Within DFT-r2SCAN, the (100) surface plane of cubic Mg1 Zr3 in No. 221 (remark: on the Zr side of (100), next to Zr) is found to have a barrier to splitting adsorbed H2O in r2SCAN of 0.13 eV, an energy of H2O's fragments side by side in r2SCAN of -3.08 eV and a transition-state energy for splitting H2O in r2SCAN of -0.721 eV.
The (110) surface plane of tetragonal iron distannide in No. 140 was studied in DFT-r2SCAN (remark: on the second side of (110), O next to Fe, H to Sn), where its barrier to splitting adsorbed H2O in r2SCAN equals 0.44 eV, its barrier to splitting gaseous H2O in r2SCAN equals 0.21 eV and its transition-state energy for splitting H2O in r2SCAN equals 0.212 eV.